Simulation summary

[DFT-r2SCAN] NaSmW2O8 (I-4): shear modulus G = 36 GPa, Young modulus = 94 GPa